Computed values

Within PBEsol+DMFT, AuMoTa<sub>2</sub> (#225) is found to have an electronic specific heat coefficient of 6.192 mJ/(mol K²). Within PBEsol+DMFT, La2NiSb (Pnma) is found to have an electronic specific heat coefficient of 9.496 mJ/(mol K²). Al<sub>8</sub>Fe<sub>2</sub>CoMn (#123) (superlattice period 2 + 2) was studied in PBEsol+DMFT, where its electronic specific heat coefficient equals 44.66 mJ/(mol K²). Within PBEsol+DMFT, Mo<sub>2</sub>Nb (10-10) (#164) (thickness t = 3.9 Å) is found to have an electronic specific heat coefficient of 7.377 mJ/(mol K²). VGe2 (Fddd) was studied in PBEsol+DMFT, where its electronic specific heat coefficient equals 7.029 mJ/(mol K²). Within PBEsol+DMFT, LaCoAl5 (P4/mmm) is found to have an electronic specific heat coefficient of 4.823 mJ/(mol K²). Within PBEsol+DMFT, PtRu (#51) is found to have an electronic specific heat coefficient of 8.556 mJ/(mol K²). Within PBEsol+DMFT, Hf6Mo3Tl2In (Cmmm) is found to have an electronic specific heat coefficient of 18.17 mJ/(mol K²). CoPtCu5 (R3m) was studied in PBEsol+DMFT, where its electronic specific heat coefficient equals 46.564 mJ/(mol K²). Within PBEsol+DMFT, NaTiS2 (P-3m1) is found to have an electronic specific heat coefficient of 9.008 mJ/(mol K²). Within PBEsol+DMFT, Ga<sub>2</sub>AlNi<sub>3</sub>Fe<sub>3</sub>Ta<sub>3</sub> (#44) is found to have an electronic specific heat coefficient of 47.58 mJ/(mol K²). Within PBEsol+DMFT, AlFeRuTa (110) (#216) (thickness t = 4.2 Å) is found to have an electronic specific heat coefficient of 23.548 mJ/(mol K²).